* BBrEu2N2 [R-3m], calculated at 300 K: DFT (r2SCAN) phonon thermal conductivity in the a direction inside one 100 nm grain 4.4 W/mK, lattice thermal conductivity κL of an individual 100 nm crystallite along the b axis 4.4 W/mK, intragranular κ_lat along the c axis (grain size 100 nm) 1.9 W/mK
* As2O3 [P31c]: DFT-PBEsol static relative permittivity 9.8; vs measured: As2O3 (senarmontite type, Fd-3m): static permittivity 3.3